tetragonal NbIr2 (space group I4_1/amd); DFT (r2SCAN); unit cell volume (Z = 4): 191.3 Å³
trigonal Ca2IrPtO6 (space group P-3m1); DFT (r2SCAN); unit cell volume: 131.2 Å³; number of formula units Z: 1
trigonal CdGe3C2 (space group P3m1); DFT (r2SCAN); unit cell volume (6 atoms): 101.4 Å³
rhombohedral Ge2STe (space group R-3m); DFT (r2SCAN); unit cell volume (hexagonal axes): 551.7 Å³; number of formula units Z: 6
orthorhombic Sr6Ir(CN2)2N3 (space group P2_12_12); DFT (r2SCAN); unit cell volume (Z = 2): 563.2 Å³
cubic silicon ditelluride (SiTe2) (space group Pa-3); DFT-PBEsol; unit cell volume (12 atoms): 303.1 Å³
cubic Cr3Pd (space group Pm-3n); HISS; unit cell volume (8 atoms): 95.27 Å³
Ca2MgCrO6 (space group I4/m); DFT-PBEsol; unit cell volume: 212.7 Å³; number of formula units Z: 2
ScGa2AlN4 (space group P-42m); DFT-PBE; unit cell volume: 97.37 Å³; number of formula units Z: 1
Cs4NiO5 (space group P-1); r2SCAN+U; unit cell volume (Z = 2): 492.8 Å³
triclinic NiSe6Br2 (space group P-1); DFT (LDA); unit cell volume: 210.9 Å³; number of formula units Z: 1
monoclinic RbMo2PoO8 (space group C2/c); DFT (r2SCAN); unit cell volume (48 atoms): 648.0 Å³
SrScAuSe3 (space group P21/m); DFT (r2SCAN); unit cell volume: 291.2 Å³; number of atoms in the cell: 12; volume per atom: 24.27 Å³
triclinic Tl2H2TeSe (space group P-1); HSE06+D3; unit cell volume: 342.6 Å³; number of formula units Z: 2; volume per atom: 28.55 Å³
GaAl3O6 (space group Cm); PET-MAD-S 1.6 (machine-learned potential); unit cell volume (20 atoms): 193.8 Å³
2H-silicon carbide; PET-MAD-S 1.6 (machine-learned potential); unit cell volume: 41.49 Å³; number of formula units Z: 2
PtFeCoNi5 (space group Immm); EAM (force field); unit cell volume: 177.9 Å³; number of atoms in the cell: 16; volume per atom: 11.12 Å³
tetragonal Zr3Te2 (space group I4/mmm); BEEF-vdW; unit cell volume (Z = 2): 265.8 Å³
trigonal selenium (space group P3_221); PET-MAD-S 1.6+D3(BJ) (machine-learned potential) (remark: doubtful: it relaxed to a cell whose proportions differ from the given one's by over 8%); unit cell volume (3 atoms): 82.74 Å³; volume per atom: 27.58 Å³
monoclinic Ca2HfTiSb4 (space group P2/m); DFT (r2SCAN); unit cell volume: 217.6 Å³; number of atoms in the cell: 8
rhombohedral YZrSe2 (space group R-3m); DFT-PBEsol; unit cell volume (hexagonal axes, 12 atoms): 255.7 Å³
triclinic H2InBr5 (space group P1); MACE-MPA-0+D3(BJ) (machine-learned potential); unit cell volume: 236.0 Å³; number of formula units Z: 1
tetragonal Ba2TiZrO6 (space group P4/mmm); DFT (r2SCAN); unit cell volume (10 atoms): 137.8 Å³
trigonal YAgSe2 (space group P3m1); PET-OMAD-S (machine-learned potential); unit cell volume (4 atoms): 101.0 Å³; volume per atom: 25.26 Å³